PBE+D3 gives NH4Cl phase III a unit-cell edge length a of 3.809 Å.